First-principles data

formula	space group	case	method	remark	electron effective mass [m₀]
ilmenite-type ZnGeO₃	-	under +3% shear between [11̄00] and [0001]	PBEsol	-	0.23
C13H13NO2	Cc	-	r²SCAN+rVV10	-	10.00
ilmenite-type LiNbO3	R-3	+1.5% uniaxial strain along [1-100]	mBEEF	doubtful	2.25
KLiBeF4	P63	-	r2SCAN	-	0.67
Zn₄TeSe₃	P4̄3m	-	PBEsol	-	0.09
ZrTiO4	I41md	-	revTPSS	-	1.19
half-Heusler ZrCoSb	-	-	r2SCAN	-	1.50
ZrSSe	P2/m	sheet, 4 layers	HISS	-	0.42
CuZnSnO₄	Imma	-	r2SCAN	-	1.00
TlMgMnCl₅	C2/c	-	r²SCAN+U+rVV10	-	1.90
ZrAuAl	F4̄3m	-	rSCAN	-	0.39
C8H14O12Sr2	P21/c	-	r²SCAN+rVV10	-	5.00